Crystal & Space group & Case & Method & Result & experimental value \\
\hline
CeFeW3O12 & P-1 & - & r²SCAN+U & theoretical bandgap 0.15 eV & - \\
ZnAl2Se4 & Fd-3m & - & r2SCAN & bulk modulus B$_{0}$ 76 GPa & ZnAl2Se4 (defect chalcopyrite, I-4): bulk modulus = 43.7 GPa (second-order Birch-Murnaghan fit, high-pressure X-ray diffraction) \\
FeSnWO$_{6}$ & #15 & - & r²SCAN+U & mean Bader atomic volume of iron 9.0 Å^3; mean Bader atomic volume of tin 9.9 Å^3; mean Bader atomic volume of tungsten 8.5 Å^3; mean Bader atomic volume of oxygen 12.3 Å^3 & - \\
NaAl(PO$_{4}$)F & #15 & - & r2SCAN & vibrational free energy at 50 K 90 meV atom⁻¹; vibrational free energy at 100 K 89 meV atom⁻¹; vibrational free energy at 200 K 83 meV atom⁻¹; vibrational free energy at 298 K 71 meV atom⁻¹; vibrational free energy at 600 K 3 meV atom⁻¹; vibrational free energy at 1000 K -140 meV atom⁻¹ & - \\
Ba2Cd3AgGe4 & C222 & - & HSE06 & theoretical bandgap 0.00 eV & - \\
PtGeSeS2 & C2/m & at 600 K & r²SCAN+rVV10 & frequency ω at which the normalized cumulative κ$_{L}$ reaches 50% 57 1/cm; frequency ω at which the normalized cumulative κ$_{L}$ reaches 90% 118 1/cm & - \\
Ge(SeO$_{3}$)$_{2}$ (001) surface & #14 & terminated by O over Se, from the bulk band edges & r2SCAN & surface electron affinity χ 3.73 eV & - \\
ScHfCo2 & P4/mmm & neutral Hf vacancy, 32-atom cell & PBEsol & electronic DOS in a window of about ±0.4 eV centered on the Fermi energy 0.624 states/eV per atom; spin polarisation near the Fermi level 13.98 %; total spin magnetic moment of the cell 5.117 μ_B; highest spin moment of any atom 0.532 μ_B & - \\
Ti3Rh3Ge2Si & P-62m & - & r2SCAN & ħω_p (intraband, unscreened) 2.46 eV; smallest principal Drude plasma energy ħω_p 1.96 eV; lowest plasmon energy 18.69 eV; percentage of solar radiation absorbed by an opaque slab 46 %; VLT (10 nm film) 19 %; spectral width of the hyperbolic regime 0.00 eV & - \\
C12H11N3O2 & P-1 & - & r²SCAN+rVV10 shifted to the HSE06 gap & refractive index at 589 nm in a direction 20° from the b axis 1.51; refractive index n at 49° from [100] (λ = 589 nm) 1.91; RI at 589 nm (40° from the c axis) 2.32 & - \\
CsYMo$_{2}$O$_{8}$ & #13 & - & r2SCAN & theoretical minimum direct energy gap 3.96 eV & - \\
RbTlCuAuI$_{4}$ & #5 & - & GW (G0W0@r²SCAN) & theoretical bandgap 3.82 eV & - \\